Calculated properties

brannerite-type ZnV2O6 [C2/m] by GGA-PBEsol → average Zn-site bond length (6 nearest neighbors) 2.125 Å